{"formula": "CaMgTaN3", "sg": "P21/m, #11", "xc": "DFT-r2SCAN", "unit-cell parameter a [Å]": 5.850, "unit-cell parameter b [Å]": 3.138, "c [Å]": 7.804}
{"formula": "YCrPt6", "sg": "P4/mmm, #123", "xc": "PBEsol+DMFT", "largest long-lived d-shell local moment in the paramagnetic state [Bohr magnetons]": 3.602, "instantaneous d-shell moment (maximum over sites) [Bohr magnetons]": 3.829}
{"formula": "diamond cubic Si", "sg": "Fd-3m, #227", "case": "O interstitial defect next to a substitutional C impurity", "xc": "DFT-r2SCAN", "pairing energy for C_Si^× + O_i^× → (C_Si-O_i)^× (energy released on pairing) [eV]": 0.57}
{"formula": "Cu10Te4S13", "sg": "Cm, #8", "case": "H interstitial defect", "xc": "DD-RSH-CAM", "remark": "further charges may be stable", "(1+/1−) transition level above the valence band [eV]": 1.07, "(1+/1−) transition level below the conduction band [eV]": 0.41}
{"formula": "CsNaTe", "sg": "P4/nmm, #129", "xc": "r²SCAN+rVV10", "formation enthalpy [eV/atom]": -1.24}
{"formula": "CaO2", "sg": "C2/c, #15", "xc": "DFT-r2SCAN", "absolute value of the nuclear quadrupole coupling constant of oxygen [MHz]": 18.3, "highest zero-field quadrupole resonance frequency of the O nuclei [MHz]": 5.47}
{"formula": "W2SeS3", "sg": "Pm, #6", "xc": "r²SCAN+rVV10 and r²SCAN", "Frohlich coupling strength for holes": 0.008, "binding energy of the hole polaron [meV]": 0.27, "m_pol (holes) [mₑ]": 0.71, "average LO phonon energy [meV]": 33}
{"formula": "TaW2Fe9", "sg": "R-3m", "xc": "DFT-r2SCAN", "V/N [Å³/atom]": 12.9}
{"formula": "Zn2PN3", "sg": "Cmc21, #36", "case": "conduction electrons", "xc": "r²SCAN + SOC", "(S²σ/τ)_max at room temperature [×10¹⁰ W/(m K² s)]": 2.4, "(S²σ/τ)_max at T = 600 K [×10¹⁰ W/(m K² s)]": 6.5, "(S²σ/τ)_max at T = 900 K [×10¹⁰ W/(m K² s)]": 12}
{"formula": "crystalline Hf3ScN4 in contact with a-HfO2", "xc": "r²SCAN with HSE06 band edges", "remark": "a learned potential made the glass; doubtful", "ΦBp [eV]": 4.57}
{"formula": "BaGe(AsO4)2", "sg": "C2/m, #12", "case": "(11-2) face, top layer O, then O, O, O and BaGeAs2", "xc": "DFT-r2SCAN", "outward displacement of the outermost O atoms relative to the slab centre [Å]": -0.14}
{"formula": "C10H15N3OS", "sg": "P-1, #2", "xc": "r²SCAN+rVV10", "2p orbital population per C atom (occupied states)": 2.7, "occupied C 2p band center relative to the valence band maximum [eV]": -5.14, "1s orbital population per H atom (occupied states)": 0.6, "occupied H 1s band center relative to the valence band maximum [eV]": -5.19, "2p orbital population per O atom (occupied states)": 4.7, "occupied O 2p band center relative to the valence band maximum [eV]": -3.06}